DFT results

Task: estimate the r2SCAN+rVV10 result for tetragonal Te3Se [#123].
Answer: CIE L* 99, a* 0.00, b* (CIELAB color) 0.00 and CIELAB chroma C* 0.00

Q: What does r2SCAN meta-GGA give for tetragonal NbPdGa2 [#123]?
A: The principal component of the electric field gradient at the niobium site is 5.82 ×10²¹ V/m², the ηQ(Nb) is 0.00, the magnitude of the Nb quadrupole coupling constant is 45.0 MHz, the frequency of the uppermost Nb NQR line is 7.50 MHz, the principal component of the electric field gradient at the palladium site is 5.15 ×10²¹ V/m² and the ηQ(Pd) is 0.00.

Q: What does r2SCAN meta-GGA give for orthorhombic ordered Ga0.25Al0.75N [#31]?
A: The electron effective mass is 0.30 m_e.

Task: estimate the r2SCAN meta-GGA result for monoclinic ordered ZnSiAs1.5P0.5 [#5] (remark: signs depend on the cell's orientation).
Answer: SHG coefficient d16 62.3 pm/V, SHG coefficient d23 -57.4 pm/V, SHG coefficient d14 -48.0 pm/V and SHG coefficient d22 3.76 pm/V

Task: estimate the r2SCAN meta-GGA result for La3Pd2Al4 [C2/m].
Answer: volume-specific absorption cross-section σ_abs/V of a small sphere in H₂O (400–700 nm) 18 μm²/μm³ and volume-specific absorption cross-section σ_abs/V of a small sphere in H₂O (700–1350 nm) 4.9 μm²/μm³

Q: What does r2SCAN with HSE06 band edges give for magnesium incorporated on the aluminum sublattice in chalcopyrite silver aluminum disulfide (at the allowed chemical potentials that minimize its formation energy)?
A: The ΔEf(q = 0) with the Fermi energy at the VBM is 1.39 eV and the ΔEf(q = -1) with the Fermi energy at the VBM is 1.69 eV.

Q: What does r2SCAN meta-GGA give for tetragonal Sr2RhZn3Ga4 [#115]?
A: The average Bader charge of Sr is 1.38 e, the average Bader charge of Rh is -0.89 e, the average Bader charge of Zn is -0.28 e and the average Bader charge of Ga is -0.26 e.

Task: estimate the r2SCAN meta-GGA result for La3MnFeS7 [P63] (at 300 K).
Answer: lattice contribution to the thermal conductivity 1.7 W/m-K, lattice thermal conductivity κ_pure of isotopically pure material 1.7 W/m-K, lattice thermal conductivity at a grain size of 100 nm 1.2 W/m-K, thermal diffusivity α (lattice only) 0.99 mm²/s, isochoric heat capacity per unit volume 1.68 MJ/(m³ K) and specific-heat-weighted anharmonic phonon linewidth in percent of frequency 2.7

Task: estimate the BEEF-vdW result for monoclinic Nb2TaC2 [#15].
Answer: electronic DOS in a window of about ±0.2 eV centered on the Fermi energy 0.397 states/eV per atom

Q: What does r2SCAN+rVV10 with HSE06 band edges give for an oxygen vacancy defect in triclinic C20H14N2O2 [#2] (2i site, fractional coordinates 0.4, 0.92, 0.67, in equilibrium with the competing phases the host would decompose into) (remark: Its formation energy is below zero at every Fermi level, so either the crystal takes up this defect in bulk, or a competing phase that would limit it isn't listed)?
A: The ΔEf(q = 0) with the Fermi energy at the VBM is -0.29 eV.

Q: What does r2SCAN with HSE06 band edges give for InAs(110) with a MoSi2 overlayer (remark: this method failed a lab check: a barrier's change between two contacts on one III–V crystal; this method failed a lab check: a barrier's change between two nitrides or other such compounds on Si or Ge)?
A: The ΦBn is -0.57 eV and the ΦBp is 0.82 eV.

Task: estimate the HSE06 hybrid DFT result for triclinic KCaCu2Cl6 [#2].
Answer: largest unsigned sphere-projected magnetic moment among copper sites 0.37 Bohr magnetons

Q: What does HSE06 hybrid DFT give for aluminum incorporated on the nickel sublattice in orthorhombic Ti3Ni [#44] (dopant: Al, 11.1%)?
A: The electronic DOS in a window of about ±0.4 eV centered on the Fermi energy is 0.715 states/eV per atom.

Task: estimate the r2SCAN meta-GGA result for B33 HfNi [Cmcm].
Answer: product of resistivity and electron mean free path along the least favourable axis 17.6 ×10⁻¹⁶ Ω m²

Q: What does r2SCAN shifted to the HSE06 gap give for rhombohedral AgBi2RhO6 [#146]?
A: The refractive index n (λ → ∞) is 3.63, the ion-clamped dielectric constant is 13.2, the index of refraction at 589 nm is 2.08, the optical birefringence (λ → ∞) is 0.657, the birefringence value (Δn) at λ = 589 nm is 0.445 and the optical absorption edge at 1 μm⁻¹ (direct transitions only) is 0.94 eV.

Task: estimate the MACE-MPA-0 (machine-learned potential) result for tetragonal Zr2Al [#140] (+3% strain applied along the [100] axis).
Answer: atomic volume 21.0 A^3/atom